At the rVV10 level, monoclinic Sb₂Se₂Te [C2/m] shows a unit cell volume of 300.9 Å³, a number of atoms in the cell of 10 and a volume per atom of 30.09 Å³.